{"compound": "Zn2HgCdSe4", "space_group": "P3m1, no. 156", "system": "sheared by +4.5% between the [11-20] and [1-100] axes", "method": "HSE06", "nearest-neighbor distance averaged over all atoms [angstrom]": 2.535, "smallest first-neighbour distance of cadmium [angstrom]": 2.616, "d_max from Cd to its first coordination shell [angstrom]": 2.646}
{"compound": "GaPtLaZn2", "space_group": "I4mm, no. 107", "method": "mBEEF", "density of states N(E) averaged over approximately EF ± 0.2 eV [states/eV per atom]": 0.597}